First-principles data

According to r2SCAN meta-GGA, HfW2O8 (space group C2/c) has a lattice thermal conductivity along a at 300 K by the Boltzmann equation in r2SCAN of 2.43 W/(m K), a lattice thermal conductivity along b at 300 K by the Boltzmann equation in r2SCAN of 1.96 W/(m K), a lattice thermal conductivity along c at 300 K by the Boltzmann equation in r2SCAN of 2.63 W/(m K), a free path beyond which half of the heat is carried at 300 K by the Boltzmann equation in r2SCAN of 5.9 nm, a mean lattice thermal conductivity with one isotope of each element at 300 K by the Boltzmann equation in r2SCAN of 2.37 W/(m K) and a share of the heat-carrying phonons' scattering that is by four-phonon collisions at 300 K by the Boltzmann equation in r2SCAN of 12.8 %.